First-principles data

According to r²SCAN+rVV10, NH4HCO3 [Pccn] has a B/G of 3.37, a longitudinal wave speed c_L of 4.59 km s⁻¹, a transverse acoustic velocity of 2.12 km s⁻¹, an average sound velocity of 2.38 km s⁻¹, a Θ_D of 355 K and a minimum phonon thermal conductivity of 1.2 W/(m K).

At the r2SCAN meta-GGA level, WSi2(110)/Si(001) junction with La replacing W at the interface (1.12×10¹⁴ per cm²) (remark: another sort of site lies lower; an idealized interface; this method failed its lab check) shows a dopant energy at the interface relative to that in bulk WSi2 of -5.84 eV and a ΔΦ_Bn (doped − undoped) of -0.19 eV.